Simulation summary

| crystal | space group | functional | result |
|---|---|---|---|
| indium zirconium vanadium oxide In7ZrV8O32 | C2/m, No. 12 | GGA-PBEsol | cell volume V 1308 Å³; number of formula units Z 2; volume per atom 13.63 Å³ |
| indium silver tin antimonide In2Ag2SnSb | P4mm, No. 99 | r²SCAN | unit cell volume (Z = 1) 145.1 Å³ |